Computed values

1. K2Cd(N3)4 in C2/m: r2SCAN with spin–orbit coupling valence spin splitting 0.00 meV, valence spin splitting coefficient α 0.00 eV Å, conduction spin splitting 0.00 meV, conduction spin splitting coefficient α 0.00 eV Å
2. C17H10BrNO4 in P2_1: r2SCAN with spin–orbit coupling valence spin splitting 4 meV, conduction spin splitting 1 meV